Task: estimate the r²SCAN result for La2Ti3O9 (C2/m).
Answer: average QTAIM atomic volume of La 17.1 Å³, average QTAIM atomic volume of Ti 6.8 Å³ and average QTAIM atomic volume of O 13.1 Å³

Task: estimate the r²SCAN+rVV10 result for tetragonal CoRh4V4 (I4/mmm, tetragonal).
Answer: E_form -0.29 eV/atom

Q: What does r²SCAN+rVV10 give for monoclinic C6H5NO2S3 (P21/c, monoclinic)?
A: The number of electrons in occupied 2p states per N atom is 3.1, the nitrogen 2p band centre (filled states only, valence band top at zero) is -6.51 eV, the number of electrons in occupied 3p states per S atom is 3.8 and the sulfur 3p band centre (filled states only, valence band top at zero) is -4.22 eV.

Q: What does rVV10 give for monoclinic SiSSe (P21/c, monoclinic)?
A: The mean atomic volume is 25.3 Å³/atom.

Q: What does HSE06+SOC give for rhombohedral NbCu3Te3S (R3m, rhombohedral)?
A: The 900 K thermoelectric power (TEP) without doping is 382 uV/K.

Task: estimate the r²SCAN+rVV10 result for triclinic C11H8Cl2CuN2O (P-1, triclinic).
Answer: EFG Vzz (Cu) -11.2 ×10²¹ V/m², EFG asymmetry parameter η at the Cu site 0.21, Cu NQCC (absolute value) 59.7 MHz, highest ν_NQR(Cu) 30.1 MHz, EFG Vzz (O) -17.8 ×10²¹ V/m² and EFG asymmetry parameter η at the O site 0.25

Q: What does r²SCAN give for rhombohedral PdZnSr3O6 (R-3c, rhombohedral)?
A: The rms thermal displacement of O atoms parallel to c at 298 K is 0.093 Å and the rms displacement of O perpendicular to c at 298 K is 0.089 Å.

Task: estimate the r²SCAN+U+rVV10 result for C4H6NiO6 (P21/c).
Answer: C46 -10.3 GPa

Q: What does r²SCAN+U give for BaV8O16 (P-1)?
A: The G-modulus is 52 GPa and the Young's modulus (Y) is 140 GPa.

Task: estimate the HSE06 result for triclinic CuLu3O6 (P-1, triclinic) (uniaxially strained by +1% along [100]) (remark: without LO-TO splitting).
Answer: top zone-centre optical mode 655 cm^-1

Q: What does r²SCAN give for orthorhombic FeCrP (Pnma, orthorhombic)?
A: The log-log slope of magnetic moment versus volume is 1.73 and the bulk modulus of elasticity is 182 GPa.

Q: What does r²SCAN+rVV10 give for the TiN(001)/TiO2-terminated SrTiO3(001) interface (remark: this method failed a lab check: a work of adhesion's change between two substrates)?
A: The interface separation energy is 1.59 J/m², the min(W_sep, 2γ_metal) is 1.59 J/m² and the contact angle is 96 deg.